YRuClO6 (Pc) was studied in r²SCAN+rVV10, where its cell volume V equals 1048 Å³ and its number of atoms in the cell equals 72.

La2Ge2I (P63/mmc) was studied in r²SCAN+rVV10, where its cell volume V equals 286.6 Å³ and its number of atoms in the cell equals 10.

Bi₇SbTe₁₂ (Pm) was studied in PET-OMAD-S+D3(BJ) (machine-learned potential), where its cell volume V (20 atoms) equals 612.2 Å³.

Within GGA-PBE, In₂Ga₃As₅ (C2) is found to have a cell volume V of 518.6 Å³ and a number of formula units Z of 2.